Simulation summary

| formula | symmetry | system | functional | remark | result | expt. |
|---|---|---|---|---|---|---|
| a-Al18.5Si18.5O59.2N3.8 | - | - | r2SCAN+rVV10 | a learned potential made the glass; this method failed its lab check; its conductivities tend to be low | Allen–Feldman κ at 100 K 0.463 W/m·K; Allen–Feldman κ at 150 K 0.689 W/m·K; Allen–Feldman κ at 200 K 0.856 W/m·K; Allen–Feldman κ at 250 K 0.979 W/m·K; Allen–Feldman κ at 400 K 1.19 W/m·K; Allen–Feldman κ at 500 K 1.27 W/m·K | - |
| cesium magnesium phosphate (CsMgPO4) | P21/c, #14 | - | r²SCAN | - | constant-volume specific heat capacity at 298 K 0.482 J g⁻¹ K⁻¹ | - |
| Ag3 Cs4 F12 K1 | I4/mmm, #139 | - | r²SCAN | - | energy above the ground-state hull 4 meV atom⁻¹; cohesive energy 3.36 eV atom⁻¹; crystallographic density Dx 5.03 g/cm^3 | - |
| Ac1 Br6 Fr2 Li1 | Fm-3m, #225 | - | r2SCAN+rVV10 | - | Vzz at the Fr nucleus 0.00 ×10²¹ V/m²; Vzz at the Li nucleus 0.00 ×10²¹ V/m²; Vzz at the Ac nucleus 0.00 ×10²¹ V/m²; Vzz at the Br nucleus 5.21 ×10²¹ V/m²; Br-site field-gradient asymmetry parameter 0.00; magnitude of the Br quadrupole coupling constant 38.9 MHz | - |
| Cs2 I6 In1 Sc1 | Fm-3m, #225 | - | r2SCAN+rVV10 | - | electron occupation of the 5p subshell per cesium atom 6.0; occupied Cs 5p band center relative to the valence band maximum -8.56 eV; electron occupation of the 3d subshell per scandium atom 1.6; electron occupation of the 5s subshell per indium atom 1.9; occupied In 5s band center relative to the valence band maximum -2.78 eV; electron occupation of the 5p subshell per indium atom 1.1 | - |
| VMo3Cr4 | Pmmm | - | r²SCAN | - | avg. Bader vol. (V) 11.1 Å3; avg. Bader vol. (Mo) 16.2 Å3; avg. Bader vol. (Cr) 12.0 Å3 | - |
| Pa2 Se5 Tl2 | Cmce, #64 | - | r2SCAN+rVV10 | - | total magnetic moment per atom 0.00 Bohr magnetons per atom | - |
| Gd3YO6 | R-3 | - | r²SCAN | - | ⟨q_Bader⟩(Gd) 2.12 e; ⟨q_Bader⟩(Y) 2.20 e; ⟨q_Bader⟩(O) -1.43 e | - |
| Ir4 Mg2 Rh1 Y2 Zn3 | Pm, #6 | - | r²SCAN | - | crystallographic density Dx 10.68 g/cm^3; decomposition energy (negative if stable) 32 meV atom⁻¹; cohesive energy 4.77 eV atom⁻¹; electronic density of states at the Fermi level N(EF) 0.50 per eV per atom | - |
| trigonal germanium dioxide (10-11) on cubic indium oxide (100) | - | - | r2SCAN+rVV10 | - | minimum atom–atom distance between film and substrate 1.70 angstrom | - |
| La11Co4In9 | P2/m | - | r²SCAN | - | total magnetic moment per atom 0.05 Bohr magnetons per atom | - |
| Ag2 O7 P2 | C2/m, #12 | - | r2SCAN and HSE06 | - | frequency of the most intense IR-active phonon 1081 cm-1; integrated molar absorption coefficient of the strongest IR band 5688 km/mol; total integrated IR intensity 13150 km/mol; wavenumber of the highest-lying longitudinal polar phonon 1233 cm-1 | - |
| NiB4O7 | Cmcm | (010) surface, ending in O over 2 B (out of B2O4), Ni, 4 O (out of B2O4) and 2 O, from the bulk band edges | r2SCAN+U | - | CBM depth below vacuum 3.11 eV | - |
| rocksalt tin telluride | Fm-3m, #225 | - | MS2 | - | elastic stiffness coefficient c33 132 GPa; elastic stiffness coefficient c44 15.8 GPa; elastic stiffness coefficient c66 15.8 GPa | C44 = 11.72 GPa (298 K) |
| Gd2SiO4Te | Pbcm | 155Gd Mössbauer spectrum | r²SCAN | - | mean isomer shift δ with respect to a source in SmPd3 0.63 mm/s | - |
| cubic ruthenium aluminide (110) contact on tetragonal lanthanum oxytelluride (103) | - | - | r2SCAN+rVV10 with HSE06 band edges | this method failed a lab check: a barrier's change between two metals on one substrate | electron Schottky barrier 1.47 eV; hole Schottky barrier 1.15 eV | - |
| Au1 Pd7 | Fm-3m, #225 | - | r²SCAN | - | electronic DOS in a window of about ±0.2 eV centered on the Fermi energy 1.656 states/eV per atom | - |
| (110)-oriented Ag5 Cu4 surface | I4/mmm, #139 | 8.0-Å-thick slab | GGA-PBEsol | - | γ_surf 1.31 J/m² | - |
| Co1 Ni1 | P-6m2, #187 | double counting: fixed, bands: pbesol, kelvin: 600 | PBEsol+DMFT at 600 K with a fixed double counting, paramagnetic | - | energy gap from paramagnetic DMFT 0.0 eV; DMFT mass enhancement 2.06; γ per formula unit (DMFT) 33.2 mJ/(mol K²); maximum single-axis long-lived local moment of the paramagnetic phase from DMFT 0.80 Bohr magnetons; largest equal-time local moment along one axis in DMFT 1.63 Bohr magnetons | - |
| silver hexafluorotantalate (AgTaF6) | P42/mcm, #132 | (001)-oriented surface, half a layer of Ag termination above 2 F | r²SCAN | - | tensile surface stress τ averaged over in-plane directions -0.2 N/m | - |
| Ge2 Os5 Ti3 | I4/m, #87 | - | r²SCAN | - | bulk modulus B0 274 GPa | - |
| TaS2 | R-3m | - | r2SCAN+rVV10 | - | exfoliation energy per unit area 22.2 meV/Å^2; layer exfoliation energy (ΔE_exf) 73 meV atom⁻¹; interlayer binding energy for an energetically more favourable stacking 23.0 meV/Å^2; monolayer density of states at the Fermi level 0.48 per eV per atom; work function W of the 2D sheet 5.16 eV | - |
| Sc2Ni3Al9 | C2/c | - | r²SCAN | - | 11 component of the elastic stiffness tensor in Voigt notation 243 GPa; 12 component of the elastic stiffness tensor in Voigt notation 73.6 GPa; 13 component of the elastic stiffness tensor in Voigt notation 57.3 GPa; 22 component of the elastic stiffness tensor in Voigt notation 246 GPa; 23 component of the elastic stiffness tensor in Voigt notation 53.3 GPa; 33 component of the elastic stiffness tensor in Voigt notation 225 GPa | - |
| H1 Mo5 Se2 Ta1 Te6 | P31, #144 | - | r²SCAN | - | total magnetic moment per atom 0.00 Bohr magnetons per atom | - |
| O6 Sc2 W1 | P42/mnm, #136 | Mg replacing Sc (MgSc) | HSE | further charges may be stable | charge-state transition level (-/0) referenced to the VBM 0.58 eV; charge-state transition level (-/0) under the CBM 3.35 eV | - |
| Ba2Ir3PdSb4 | P-4m2 | - | r²SCAN | - | intensity reflection coefficient at 450 nm 36 %; intensity reflection coefficient at 550 nm 40 %; intensity reflection coefficient at 633 nm 45 %; intensity reflection coefficient at 650 nm 48 % | - |
| cubic silver(111) contact on rhombohedral chromium triiodide (0001) | - | - | r2SCAN+rVV10 with HSE06 band edges | this method failed a lab check: a barrier's change between two metals on one substrate | electron Schottky barrier 0.554 eV; hole Schottky barrier 0.925 eV | - |
| Ca3 N1 | P63/mcm, #193 | - | r2SCAN+rVV10 | - | daylight transmittance of a 10 nm film 83 %; width of the energy range where the principal components of Re ε differ in sign 0.00 eV; average interband ε₂ between 800 and 2500 nm 12 | - |
| Cu1 Ga1 Se4 Si1 | I-4, #82 | - | r²SCAN | signs depend on the cell's orientation | r41 (ionic) -0.99 pm/V; r63 (ionic) -0.65 pm/V; r51 (ionic) 0.15 pm/V; r13 (ionic) 0.24 pm/V | - |
| Ca2Rh4InAs3 | P-4m2 | - | r²SCAN | - | minimum rhodium–arsenic bond distance d_min 2.37 angstrom; minimum rhodium–indium bond distance d_min 2.62 angstrom; minimum calcium–rhodium bond distance d_min 3.15 angstrom | - |
| S4 Sb3 | Pnma, #62 | spin polarization neglected | r2SCAN+rVV10 | - | crystallographic density Dx 4.66 g/cm^3; cohesive energy 3.22 eV atom⁻¹; electronic density of states at the Fermi level N(EF) 0.089 per eV per atom | - |
| Cu2 Ir1 O5 | C2/c, #15 | - | r²SCAN | - | 44 component of the elastic stiffness tensor in Voigt notation 54.8 GPa; 55 component of the elastic stiffness tensor in Voigt notation 83.3 GPa; 66 component of the elastic stiffness tensor in Voigt notation 46.3 GPa; 15 component of the elastic stiffness tensor in Voigt notation 37.8 GPa; 25 component of the elastic stiffness tensor in Voigt notation 21.4 GPa; 35 component of the elastic stiffness tensor in Voigt notation -5.2 GPa | - |